| Formula | Symmetry | Theory | Result |
|---|---|---|---|
| FeZrAs | Pnma, orthorhombic | DFT (r2SCAN) | energy above hull 117 meV/atom; cohesive energy 5.18 eV/atom; states at Fermi level 0.34 per eV per atom; unenhanced Sommerfeld coefficient 2.43 mJ/(mol K²); density 7.67 g/cm³ |
| BiAu5Ca6 | Cmmm, orthorhombic | DFT (r2SCAN) | energy above hull 52 meV/atom; cohesive energy 3.50 eV/atom; states at Fermi level 0.48 per eV per atom; unenhanced Sommerfeld coefficient 13.4 mJ/(mol K²); density 8.04 g/cm³; formation energy with spin-orbit coupling -0.840 eV/atom |